compound & space group & theory & result \\
\hline
Ru3Co3Ni2 & Pmm2 & PBEsol & volume of the unit cell (Z = 1) 92.65 Å³; volume per atom 11.58 Å³ \\
GaZr2AsTeS & P-4m2 & r²SCAN & volume of the unit cell 251.9 Å³; number of atoms in the cell 12 \\
LuLiO2 & P63/mmc & PBEsol & volume of the unit cell (Z = 2) 112.9 Å³ \\
Sc2CoIn & P4/mmm & PET-OMat-S (machine-learned potential) & volume of the unit cell (4 atoms) 75.56 Å³; volume per atom 18.89 Å³ \\
Co2NiGe3 & P4/mmm & r²SCAN & volume of the unit cell (Z = 1) 73.83 Å³ \\
Ti2NbGeSi5 & C2 & HSE06 & volume of the unit cell (Z = 2) 258.1 Å³; volume per atom 14.34 Å³ \\
InAl2GeO6 & R-3 & r2SCAN+U & volume of the unit cell (hexagonal axes) 697.2 Å³; number of formula units Z 6 \\
NiAu4 & Im-3m & PBEsol & volume of the unit cell (10 atoms) 184.0 Å³ \\
CuGe2Sb3 & Imm2 & HSE06 & volume of the unit cell 333.6 Å³; number of atoms in the cell 12; volume per atom 27.80 Å³ \\
TiRh & Cmcm & MACE-MPA-0 (machine-learned potential) & volume of the unit cell (16 atoms) 241.5 Å³ \\
C14H14CdN4S2 & P21/c & r2SCAN+rVV10 & volume of the unit cell (Z = 2) 798.0 Å³; volume per atom 11.40 Å³ \\
CaFeCoSiGe & P4mm & r²SCAN & volume of the unit cell (20 atoms) 316.6 Å³ \\
Cs2RbRhCl6 & Fm-3m & r²SCAN & volume of the unit cell 1273 Å³; number of atoms in the cell 40 \\
BaMnAlIn2 & P4/mmm & HSE06 & volume of the unit cell (Z = 1) 122.0 Å³ \\
K2LiVO4 & P21/c & PBEsol & volume of the unit cell 508.8 Å³; number of atoms in the cell 32 \\
ScCr2Co & Cm & r²SCAN & volume of the unit cell 364.1 Å³; number of atoms in the cell 24 \\